First-principles data

La₄Pd₁₂Pt (Im3̄m) / r²SCAN / energy above the ground-state hull: 1 meV per atom / E_coh: 4.95 eV per atom / total density of states (TDOS) at EF: 0.19 per eV per atom / unenhanced Sommerfeld coefficient γ: 7.8 mJ/(mol K²) / ρ_calc: 10.45 g cm⁻³ / SOC-corrected formation energy: -0.796 eV per atom
PuRh2 (Fd-3m) / r²SCAN / energy above the ground-state hull: 0.0 meV per atom / E_coh: 5.33 eV per atom / total density of states (TDOS) at EF: 1.13 per eV per atom / unenhanced Sommerfeld coefficient γ: 7.95 mJ/(mol K²) / ρ_calc: 14.06 g cm⁻³ / SOC-corrected formation energy: -0.643 eV per atom [observed: Sommerfeld coefficient = 144.9 mJ/(mol K²) (MgCu2 type), formation enthalpy = -180 kJ/mol (298 K, Knudsen effusion mass spectrometry)]
Nb₅S₈ (P312) / r²SCAN+rVV10 / energy above the ground-state hull: 12 meV per atom / E_coh: 5.83 eV per atom / total density of states (TDOS) at EF: 0.28 per eV per atom / unenhanced Sommerfeld coefficient γ: 8.5 mJ/(mol K²) / ρ_calc: 4.98 g cm⁻³
Ca₂Mg₃ (P4/mmm) / r²SCAN / energy above the ground-state hull: 65 meV per atom / E_coh: 1.91 eV per atom / total density of states (TDOS) at EF: 0.68 per eV per atom / unenhanced Sommerfeld coefficient γ: 8.05 mJ/(mol K²) / ρ_calc: 1.72 g cm⁻³
Mg₂Ag₇Zn₂ (Imm2) / r²SCAN / energy above the ground-state hull: 65 meV per atom / E_coh: 2.45 eV per atom / total density of states (TDOS) at EF: 0.27 per eV per atom / unenhanced Sommerfeld coefficient γ: 7.0 mJ/(mol K²) / ρ_calc: 8.17 g cm⁻³
BaMg₆Sn₂ (P4/mmm) / r²SCAN / energy above the ground-state hull: 28 meV per atom / E_coh: 2.39 eV per atom / total density of states (TDOS) at EF: 0.26 per eV per atom / unenhanced Sommerfeld coefficient γ: 5.49 mJ/(mol K²) / ρ_calc: 3.61 g cm⁻³ / SOC-corrected formation energy: -0.296 eV per atom
TiNb₂Au (P4/mmm) / r²SCAN / energy above the ground-state hull: 100 meV per atom / E_coh: 5.39 eV per atom / total density of states (TDOS) at EF: 1.00 per eV per atom / unenhanced Sommerfeld coefficient γ: 9.48 mJ/(mol K²) / ρ_calc: 10.34 g cm⁻³ / SOC-corrected formation energy: -0.179 eV per atom
Rb₂KCu₂Cl₇ (I4/mmm) / r²SCAN+rVV10 / energy above the ground-state hull: 22 meV per atom / E_coh: 3.24 eV per atom / total density of states (TDOS) at EF: 0.21 per eV per atom / unenhanced Sommerfeld coefficient γ: 5.9 mJ/(mol K²) / ρ_calc: 3.33 g cm⁻³
W2NiIr (Pmmm) / r²SCAN / energy above the ground-state hull: 92 meV per atom / E_coh: 7.02 eV per atom / total density of states (TDOS) at EF: 0.63 per eV per atom / unenhanced Sommerfeld coefficient γ: 5.92 mJ/(mol K²) / ρ_calc: 18.24 g cm⁻³ / SOC-corrected formation energy: -0.082 eV per atom
Ba2Hg3Sn (Cm) / r²SCAN / energy above the ground-state hull: 0.0 meV per atom / E_coh: 2.10 eV per atom / total density of states (TDOS) at EF: 0.45 per eV per atom / unenhanced Sommerfeld coefficient γ: 6.30 mJ/(mol K²) / ρ_calc: 8.63 g cm⁻³ / SOC-corrected formation energy: -0.684 eV per atom
Ca₃LaFe₄O₁₂ (Pm) / r²SCAN+U / energy above the ground-state hull: 1 meV per atom / total density of states (TDOS) at EF: 0.03 per eV per atom / unenhanced Sommerfeld coefficient γ: 1.4 mJ/(mol K²) / ρ_calc: 5.04 g cm⁻³
Li₂CuSn₂ (I4₁/amd) / r²SCAN / energy above the ground-state hull: 0.0 meV per atom / E_coh: 3.04 eV per atom / total density of states (TDOS) at EF: 0.26 per eV per atom / unenhanced Sommerfeld coefficient γ: 3.05 mJ/(mol K²) / ρ_calc: 5.56 g cm⁻³ / SOC-corrected formation energy: -0.322 eV per atom
InTi₃Te₆ (P2₁/m) / r²SCAN+rVV10 / energy above the ground-state hull: 88 meV per atom / E_coh: 3.93 eV per atom / total density of states (TDOS) at EF: 0.39 per eV per atom / unenhanced Sommerfeld coefficient γ: 9.3 mJ/(mol K²) / ρ_calc: 6.25 g cm⁻³ / SOC-corrected formation energy: -0.682 eV per atom
Cu2Ag4Au5 (Pbam) / r²SCAN / energy above the ground-state hull: 22 meV per atom / E_coh: 3.36 eV per atom / total density of states (TDOS) at EF: 0.25 per eV per atom / unenhanced Sommerfeld coefficient γ: 6.5 mJ/(mol K²) / ρ_calc: 14.12 g cm⁻³ / SOC-corrected formation energy: -0.050 eV per atom
Y₃Pd₂Si₄ (C2/m) / r²SCAN / energy above the ground-state hull: 20 meV per atom / E_coh: 5.33 eV per atom / total density of states (TDOS) at EF: 0.38 per eV per atom / unenhanced Sommerfeld coefficient γ: 8.10 mJ/(mol K²) / ρ_calc: 5.55 g cm⁻³
Tl₂Mn₂ZrS₄ (C2/m) / r²SCAN / energy above the ground-state hull: 91 meV per atom / E_coh: 4.15 eV per atom / total density of states (TDOS) at EF: 0.17 per eV per atom / unenhanced Sommerfeld coefficient γ: 3.51 mJ/(mol K²) / ρ_calc: 6.13 g cm⁻³ / SOC-corrected formation energy: -0.994 eV per atom
SrSbAs (P21/m) / r²SCAN+rVV10 / energy above the ground-state hull: 18 meV per atom / E_coh: 3.47 eV per atom / total density of states (TDOS) at EF: 0.02 per eV per atom / unenhanced Sommerfeld coefficient γ: 0.15 mJ/(mol K²) / ρ_calc: 5.17 g cm⁻³ / SOC-corrected formation energy: -0.867 eV per atom
BaIn₂As (P4mm) / r²SCAN+rVV10 / energy above the ground-state hull: 105 meV per atom / E_coh: 3.33 eV per atom / total density of states (TDOS) at EF: 0.22 per eV per atom / unenhanced Sommerfeld coefficient γ: 2.04 mJ/(mol K²) / ρ_calc: 6.10 g cm⁻³
LaCu₂GeN (Cmcm) / r²SCAN / energy above the ground-state hull: 108 meV per atom / E_coh: 4.66 eV per atom / total density of states (TDOS) at EF: 0.35 per eV per atom / unenhanced Sommerfeld coefficient γ: 4.10 mJ/(mol K²) / ρ_calc: 7.54 g cm⁻³
ordered Hf₀.₅Ti₀.₅Ir (Cmcm) / r²SCAN / energy above the ground-state hull: 87 meV per atom / E_coh: 7.26 eV per atom / total density of states (TDOS) at EF: 0.60 per eV per atom / unenhanced Sommerfeld coefficient γ: 2.82 mJ/(mol K²) / ρ_calc: 15.58 g cm⁻³ / SOC-corrected formation energy: -0.931 eV per atom
SrZn2Ge2 (I4/mmm) / r²SCAN / energy above the ground-state hull: 81 meV per atom / E_coh: 2.84 eV per atom / total density of states (TDOS) at EF: 0.32 per eV per atom / unenhanced Sommerfeld coefficient γ: 3.75 mJ/(mol K²) / ρ_calc: 5.89 g cm⁻³
MgAu₃ (Cmcm) / r²SCAN / energy above the ground-state hull: 0.0 meV per atom / E_coh: 3.40 eV per atom / total density of states (TDOS) at EF: 0.24 per eV per atom / unenhanced Sommerfeld coefficient γ: 2.32 mJ/(mol K²) / ρ_calc: 14.8 g cm⁻³ / SOC-corrected formation energy: -0.417 eV per atom
La₂Pd₅Cu₂ (P4/mmm) / r²SCAN / energy above the ground-state hull: 67 meV per atom / E_coh: 4.62 eV per atom / total density of states (TDOS) at EF: 0.32 per eV per atom / unenhanced Sommerfeld coefficient γ: 6.84 mJ/(mol K²) / ρ_calc: 9.48 g cm⁻³
CrFe2Ni (I4/mmm) / r²SCAN / energy above the ground-state hull: 90 meV per atom / E_coh: 4.34 eV per atom / total density of states (TDOS) at EF: 0.54 per eV per atom / unenhanced Sommerfeld coefficient γ: 5.12 mJ/(mol K²) / ρ_calc: 7.86 g cm⁻³
BaPd₃Zn₉ (C2/m) / r²SCAN / energy above the ground-state hull: 100 meV per atom / E_coh: 2.44 eV per atom / total density of states (TDOS) at EF: 0.40 per eV per atom / unenhanced Sommerfeld coefficient γ: 12.2 mJ/(mol K²) / ρ_calc: 7.96 g cm⁻³
Ti4AuC2S (P-6m2) / r²SCAN / energy above the ground-state hull: 24 meV per atom / E_coh: 6.11 eV per atom / total density of states (TDOS) at EF: 0.59 per eV per atom / unenhanced Sommerfeld coefficient γ: 11.12 mJ/(mol K²) / ρ_calc: 7.00 g cm⁻³ / SOC-corrected formation energy: -1.079 eV per atom
TiRh₈Sn₂ (Immm) / r²SCAN / energy above the ground-state hull: 79 meV per atom / E_coh: 5.35 eV per atom / total density of states (TDOS) at EF: 0.50 per eV per atom / unenhanced Sommerfeld coefficient γ: 13.0 mJ/(mol K²) / ρ_calc: 10.69 g cm⁻³ / SOC-corrected formation energy: -0.371 eV per atom
Sc₄NiRh₂ (R3̄m) / r²SCAN / energy above the ground-state hull: 30 meV per atom / E_coh: 5.25 eV per atom / total density of states (TDOS) at EF: 0.51 per eV per atom / unenhanced Sommerfeld coefficient γ: 8.40 mJ/(mol K²) / ρ_calc: 5.77 g cm⁻³
Y₂Mg₃In₃ (Pmmm) / r²SCAN / energy above the ground-state hull: 24 meV per atom / E_coh: 3.00 eV per atom / total density of states (TDOS) at EF: 0.42 per eV per atom / unenhanced Sommerfeld coefficient γ: 7.92 mJ/(mol K²) / ρ_calc: 5.12 g cm⁻³
CaMg₂Au₆ (Immm) / r²SCAN / energy above the ground-state hull: 93 meV per atom / E_coh: 3.38 eV per atom / total density of states (TDOS) at EF: 0.33 per eV per atom / unenhanced Sommerfeld coefficient γ: 7.02 mJ/(mol K²) / ρ_calc: 11.71 g cm⁻³ / SOC-corrected formation energy: -0.489 eV per atom
ordered Ag₃Ga₀.₅Al₀.₅ (P4/mmm) / r²SCAN / energy above the ground-state hull: 48 meV per atom / E_coh: 2.95 eV per atom / total density of states (TDOS) at EF: 0.29 per eV per atom / unenhanced Sommerfeld coefficient γ: 2.76 mJ/(mol K²) / ρ_calc: 9.20 g cm⁻³
SrYPd₁₀ (Pmmm) / r²SCAN / energy above the ground-state hull: 34 meV per atom / E_coh: 4.36 eV per atom / total density of states (TDOS) at EF: 0.95 per eV per atom / unenhanced Sommerfeld coefficient γ: 26.9 mJ/(mol K²) / ρ_calc: 9.46 g cm⁻³